DFT results

| crystal | symmetry | theory | remark | result |
|---|---|---|---|---|
| Rb2NaBi | P6_3/mmc | r²SCAN+rVV10 | - | net magnetisation per formula unit 0.00 μ_B |
| ThMgAsN | P4/nmm | HSEsol | - | magnetic moment 0.00 μB per formula unit |
| K5Co2FeO6 | I-42d | PBE+U | another spin order may be lower | net magnetic moment 0.99 μB/formula unit |
| ZrNi2Be3 | P6/mmm | r2SCAN | - | net magnetic moment 0.33 μB/formula unit |